Simulation summary

DD-RSH-CAM run on tetragonal AgIn3P2Se2 (P-4m2), silver vacancy finished: transition level above valence band (+1/0) = 0.02 eV, transition level below conduction band (+1/0) = 1.14 eV, transition level above valence band (0/-1) = 0.07 eV, transition level below conduction band (0/-1) = 1.09 eV
HSE06 run on BaWO4 (P21/c), Y on Ba's site, site 4e at 0.5 0.56 0.85 (remark: further charges may be stable) finished: transition level above valence band (+1/0) = 4.35 eV, transition level below conduction band (+1/0) = 0.79 eV
PBE0 run on alpha-quartz SiO2 (P3221), S on O's site (remark: S_O(+2) may not be converged; the host may rearrange around S_O(+2)) finished: transition level above valence band (+2/+1) = 0.44 eV
r2SCAN with HSE06 band edges run on orthorhombic Mg3(BO3)2 (Pnnm), nitrogen atom occupying an oxygen lattice site, site 4g at 0.25 0.68 0 finished: transition level above valence band (0/-1) = 2.95 eV, transition level below conduction band (0/-1) = 4.32 eV
r2SCAN+rVV10 with HSE06 band edges run on orthorhombic Cd2ZnSe3 (Imm2), lithium atom occupying a zinc lattice site (remark: further charges may be stable) finished: transition level above valence band (0/-1) = 0.11 eV, transition level below conduction band (0/-1) = 1.60 eV
r2SCAN+rVV10 with HSE06 band edges run on trigonal BiI3 (P-31m), iodine self-interstitial finished: transition level above valence band (+1/-1) = 1.55 eV, transition level below conduction band (+1/-1) = 1.33 eV
HSE06 run on orthorhombic Y3ScO6 (Cmc2_1), zirconium atom occupying an yttrium lattice site, site 8b at 0.2 0.39 0.05 finished: transition level above valence band (+1/0) = 4.79 eV, transition level below conduction band (+1/0) = 0.60 eV, transition level above valence band (0/-1) = 5.26 eV
r2SCAN with HSE06 band edges run on monoclinic Sr4AlNbO8 (P2_1/c), strontium vacancy, site 4e at 0.36 0.72 0.79 (remark: further charges may be stable) finished: transition level above valence band (+2/-1) = 0.76 eV, transition level below conduction band (+2/-1) = 3.85 eV, transition level above valence band (-1/-2) = 1.30 eV, transition level below conduction band (-1/-2) = 3.31 eV
DD-RSH-CAM run on Zn4(P2S6)3 (C2/m), S vacancy, site 4i at 0.4 0 0.12 (remark: further charges may be stable; From another starting structure this defect rearranged the whole cell, so a lower form exists, its energies are upper limits, and its levels may be wrong) finished: transition level above valence band (0/-2) = 2.80 eV, transition level below conduction band (0/-2) = 0.72 eV
HSE06 run on monoclinic Sr2Zn2As3 (C2/m), sulfur atom occupying an arsenic lattice site, site 4i at 0.35 0 0.71 finished: transition level above valence band (+1/0) = 0.64 eV, transition level below conduction band (+1/0) = 0.01 eV
r2SCAN with HSE06 band edges run on TiO2-II (Pbcn), Si on Ti's site finished: transition level above valence band (+1/0) = 0.76 eV, transition level below conduction band (+1/0) = 3.43 eV
HSE06 run on CsCdAsSe3 (P21/c), Li on Cd's site (remark: further charges may be stable) finished: transition level above valence band (0/-1) = 0.32 eV, transition level below conduction band (0/-1) = 2.51 eV
HSE06 run on tetragonal CuMg2GaSe4 (I-42m), magnesium vacancy (remark: further charges may be stable) finished: transition level above valence band (+2/0) = 0.02 eV, transition level below conduction band (+2/0) = 2.19 eV, transition level above valence band (0/-1) = 0.48 eV, transition level below conduction band (0/-1) = 1.74 eV, transition level above valence band (-1/-2) = 0.96 eV, transition level below conduction band (-1/-2) = 1.25 eV
HSE06 run on MgCdZn2Te4 (I-42m), N on Te's site finished: transition level above valence band (0/-1) = 0.07 eV, transition level below conduction band (0/-1) = 2.17 eV
HSE06 run on hexagonal CaAgP (P-62m), calcium self-interstitial (remark: further charges may be stable) finished: transition level above valence band (+2/+1) = 0.13 eV, transition level below conduction band (+2/+1) = 0.03 eV, transition level above valence band (+1/0) = 0.15 eV, transition level below conduction band (+1/0) = 0.00 eV
DD-RSH-CAM run on CdPdF6 (R-3), interstitial H finished: transition level above valence band (+1/0) = 4.13 eV, transition level below conduction band (+1/0) = 3.14 eV, transition level above valence band (0/-1) = 4.96 eV, transition level below conduction band (0/-1) = 2.31 eV
DD-RSH-CAM run on β-Li3PO4, manganese atom occupying a lithium lattice site finished: transition level above valence band (+2/+1) = 1.90 eV, transition level below conduction band (+2/+1) = 9.04 eV, transition level above valence band (+1/-1) = 8.51 eV, transition level below conduction band (+1/-1) = 2.43 eV, transition level above valence band (-1/-2) = 10.49 eV, transition level below conduction band (-1/-2) = 0.45 eV
r2SCAN with HSE06 band edges run on monoclinic Mg3Al14O24 (Cm), magnesium antisite on the aluminum site, site 4b at 0.0 0.25 0.38 (remark: further charges may be stable) finished: transition level above valence band (0/-1) = 1.75 eV, transition level below conduction band (0/-1) = 4.69 eV
HSE06 run on La4SiO8 (Pnma), P on Si's site finished: transition level above valence band (+1/-1) = 4.48 eV, transition level below conduction band (+1/-1) = 1.22 eV
DD-RSH-CAM run on rhombohedral CdAlSbTe (R3m), cadmium vacancy (remark: further charges may be stable) finished: transition level above valence band (-1/-2) = 0.83 eV, transition level below conduction band (-1/-2) = 1.15 eV
DD-RSH-CAM run on tetragonal PdB2O4 (I-42d), germanium atom occupying a boron lattice site, site 8d at 1.0 0.25 0.12 (remark: further charges may be stable) finished: transition level above valence band (+1/0) = 3.04 eV, transition level below conduction band (+1/0) = 1.81 eV
r2SCAN run on tetragonal rutile SnO2, complex formed by an antimony atom occupying a tin lattice site and a nitrogen atom occupying an oxygen lattice site finished: transition level above valence band (+1/0) = 0.94 eV
PBE0 run on baddeleyite-type HfO2, sulfur atom occupying an oxygen lattice site finished: transition level above valence band (+4/+2) = 1.84 eV, transition level above valence band (+2/0) = 2.41 eV, transition level above valence band (0/-1) = 5.98 eV
DD-RSH-CAM run on hexagonal Ba3Te2O9 (P6_3/mmc), antimony atom occupying a tellurium lattice site (remark: further charges may be stable) finished: transition level above valence band (0/-1) = 2.42 eV, transition level below conduction band (0/-1) = 3.89 eV